Simulation summary

With SevenNet-0+D3(BJ) (machine-learned potential), we obtain for Hf2GeS4Se2 [Cm] a unit-cell volume of 396.0 Å³ and a number of formula units Z of 2.
With EAM (force field), we obtain for AlCuFeTi [F-43m] a unit-cell volume (16 atoms) of 225.9 Å³.
With SevenNet-l3i5 (machine-learned potential), we obtain for PZT 50/50 (Pb2ZrTiO6) [Amm2] a unit-cell volume (20 atoms) of 289.8 Å³.
Calculations on RuSrCs2O6 [Fm-3m] with LDA yield a unit-cell volume (40 atoms) of 629.9 Å³.
With r²SCAN+rVV10, we obtain for Hf2CsCl9 [P2/c] a unit-cell volume (24 atoms) of 680.4 Å³ and a volume per atom of 28.35 Å³.
With optPBE-vdW, we obtain for Na4H4TeSSe2 [Cm] a unit-cell volume of 495.2 Å³ and a number of atoms in the cell of 24.
Calculations on NbTaN2 [P-6m2] with PET-OMat-S (machine-learned potential) yield a unit-cell volume of 43.35 Å³, a number of formula units Z of 1 and a volume per atom of 10.84 Å³.
With r²SCAN, we obtain for VNb3P4 [P3m1] a unit-cell volume of 124.8 Å³ and a number of formula units Z of 1.
Calculations on osmium tetrachloride (OsCl4) [Cmmm] with r²SCAN+rVV10 yield a unit-cell volume (10 atoms) of 232.7 Å³ and a volume per atom of 23.27 Å³.
With r²SCAN+U+rVV10, we obtain for MnCaLi2Cl8 [P-1] a unit-cell volume (Z = 1) of 273.6 Å³ and a volume per atom of 22.80 Å³.
Calculations on PdFeF6 [C2/c] with r²SCAN+U yield a unit-cell volume of 807.7 Å³ and a number of atoms in the cell of 64.
With r²SCAN+rVV10, we obtain for ZrSnSe4 [P-3m1] a unit-cell volume of 155.8 Å³ and a number of atoms in the cell of 6.